First-principles data

According to r2SCAN+rVV10 with HSE06 band edges, Pm-3m BaMoO3(110) on P21/c Pb2O3(100) (remark: this method failed a lab check: a barrier's change between two metals on one substrate) has an electron barrier height of 0.0763 eV and a hole barrier height of 1.91 eV.
At the r2SCAN+rVV10 with HSE06 band edges level, 1L MoS2 on a Sb(0001) electrode (remark: this method failed a lab check: a barrier's change between two contacts, against spectra) shows an electron barrier height of 0.201 eV and a hole barrier height of 1.88 eV.
According to r2SCAN+rVV10 with HSE06 band edges, MgO(100) (Fm-3m) covered by C(0001) (P63/mmc) (remark: this method failed a lab check: a barrier's change between two metals on one substrate) has an electron barrier height of 5.02 eV and a hole barrier height of 1.68 eV.
At the r2SCAN+rVV10 with HSE06 band edges level, CdTe(110) (F-43m) covered by Al(110) (Fm-3m) (remark: this method failed a lab check: a barrier's change between two metals on one substrate) shows an electron barrier height of 0.232 eV and a hole barrier height of 1.06 eV. When Al on CdTe is measured, the Schottky barrier for electrons is 0.76 eV (300 K, n-type; average where reported values spread) and the Schottky barrier for holes is 0.68 eV (interface Fermi level relative to valence-band maximum).